According to r2SCAN+rVV10, Sr₆TeSe₂S₃ in C2/m, monoclinic has an energy separation ΔE to the next valence band of 0.12 eV.
At the r2SCAN level, the Ca-La-Pd-Ga compound CaLaPd₅Ga₂ in P4/mmm, tetragonal shows a mean ε2 over 800–2500 nm (interband only, no Drude term) of 34.
At the r2SCAN level, CeB₂C in R3̄m, rhombohedral shows a main component Vzz of the EFG tensor at B of 1.11 ×10²¹ V/m², a boron electric field gradient (EFG) asymmetry parameter of 0.97, an absolute value of the nuclear quadrupole coupling constant of boron of 1.09 MHz, a highest zero-field quadrupole resonance frequency of the B nuclei of 0.624 MHz, a main component Vzz of the EFG tensor at C of 2.83 ×10²¹ V/m² and a carbon electric field gradient (EFG) asymmetry parameter of 0.96.
At the r2SCAN level, lanthanum rhenium oxide (La₂ReO₅) in I4/m, tetragonal shows a shear modulus of 61 GPa and a tensile modulus of 160 GPa.